Simulation summary

## orthorhombic SeSnTe (space group No. 24), constrained to the GeSeTe lattice
HSE06 hybrid DFT results
computed E_gap: 1.3 eV